At the r²SCAN level, monoclinic TaTiS3 (space group P21/m, monoclinic) shows a states at Fermi level with spin-orbit coupling of 0.42 per eV per atom and a cohesive energy with spin-orbit coupling of 5.57 eV/atom.